DFT results

Calculations on ZrRaO3 (space group Pm-3m) with r²SCAN yield a unit cell volume of 76.50 Å³, a number of formula units Z of 1 and a volume per atom of 15.30 Å³.